{"formula": "(001)-oriented Zr4BN surface", "sg": "P2/m", "xc": "the study of adsorption in BEEF-vdW (on RPBE's structures)", "BEEF-vdW ensemble spread of the H* binding energy [eV]": 0.12, "standard deviation σ_BEEF of the binding energy of adsorbed OH [eV]": 0.35, "BEEF-vdW error estimate for the adsorption energy of H relative to that of OH [eV]": 0.24}